Simulation summary

When Mn₂HfWO₆ (P1, No. 1) is calculated with r2SCAN+U, the magnetic moment per formula unit is 8.0 μB.

When RhCo (R-3m) is calculated with vdW-DF-cx (remark: another spin order may be lower), the magnetic moment per formula unit is 1.98 μB.

When ZnGeFe₄O₈ (F-43m, No. 216) is calculated with rSCAN (remark: another spin order may be lower), the magnetic moment per formula unit is 18.00 μB.

When CeGaO₃ (Pnma, No. 62) is calculated with HISS, the magnetic moment per formula unit is 1.0 μB.

We ran r2SCAN+rVV10 on KNbSe3 (Cmc21) and found that its magnetic moment per formula unit is 0.00 μB.

We ran r2SCAN on Sr₂TiPt₇As₃ (I-4m2, No. 119) and found that its magnetic moment per formula unit is 0.00 μB.

When MnCuSi₂P₄ (I-4, No. 82) is calculated with r2SCAN, the magnetic moment per formula unit is 4.0 μB.

When Cu3Fe2Te2O12 (P1) is calculated with r2SCAN, the magnetic moment per formula unit is 0.00 μB.

We ran r2SCAN on HfGe₂ (Fddd, No. 70) and found that its magnetic moment per formula unit is 0.00 μB.

We ran HSE06 on K₃OsS₄ (I4/mmm, No. 139) (remark: another spin order may be lower) and found that its magnetic moment per formula unit is 1.00 μB.

When Ca2PdGa7 (P-4m2) is calculated with PBEsol, the magnetic moment per formula unit is 0.00 μB.

We ran r2SCAN on IrCu₂Ag (P-6m2, No. 187) (remark: the magnetic order is undecided) and found that its magnetic moment per formula unit is 0.49 μB.